Calculated properties

Formula, Space group, Theory, Remark, Result
Ni2Pt, P-3m1, HSE06 hybrid DFT, doubtful, unit cell volume 39.72 Å³; number of formula units Z 1
Hf3Pt2PdZnIn2, Amm2, r2SCAN meta-GGA, -, volume of the conventional unit cell 330.6 Å³; number of atoms in the cell 18
ordered In1.5Ga0.5O3, R3, WC, -, unit-cell volume (hexagonal axes) 364.6 Å³; number of atoms in the cell 30; volume per atom 12.15 Å³
Zr3V2Ag, P4/mmm, SevenNet-0 (machine-learned potential), -, unit cell volume (Z = 1) 114.8 Å³